First-principles data

Crystal, Case, Theory, Remark, Result
amorphous Al3O3N, "Si on Al's site, mean over sites, Fermi level at the valence band's top, against Si and fcc Al", r2SCAN meta-GGA, the same calculation in HSE06 failed its lab check in oxides; a learned potential made the glass, ΔEf (charge state +1) -0.49 eV; ΔEf (charge state 0) 3.23 eV; ΔEf (charge state -1) 6.20 eV
"a-Al-N (50 at.% N, balance Al)", "vanadium substitutional on aluminum, average over sites, Fermi level at the valence band maximum, μ_V from bcc V and μ_Al from fcc Al", r2SCAN meta-GGA, the same calculation in HSE06 failed its lab check in oxides; a learned potential made the glass, ΔEf (charge state +2) 0.18 eV; ΔEf (charge state +1) 0.42 eV; ΔEf (charge state 0) 1.55 eV; ΔEf (charge state -1) 4.29 eV
"a-O-Zn-Sn (20 at.% Zn and 20 at.% Sn, balance O)", "chlorine in an interstitial position (Cl_{i}), site-averaged, EF at the VBM, chemical potential referenced to molecular Cl2", r2SCAN meta-GGA, the same calculation in HSE06 failed its lab check; a learned potential made the glass, ΔEf (charge state +1) 0.56 eV; ΔEf (charge state 0) 1.54 eV; ΔEf (charge state -1) 1.98 eV